{"formula": "β-Al0.75Ga1.25O3/β-Al0.25Ga1.75O3 on β-Ga2O3(−201)", "xc": "a dielectric-dependent hybrid + spin-orbit coupling", "remark": "this method failed a lab check: barrier for holes", "valence band offset (first layer relative to the second layer) [eV]": -0.0825}
{"formula": "Ba2Si5N8", "sg": "Pmn2_1", "case": "Tb dopant on a Ba site (Tb_Ba), Wyckoff site 2a, (x, y, z) = (0, 0.14, 0.37), atomic chemical potentials minimizing the defect formation energy", "xc": "r²SCAN with HSE06 band edges", "remark": "further charges may be stable", "E_form at the VBM (q = 0) [eV]": 2.08, "E_form at the VBM (q = -1) [eV]": 5.90}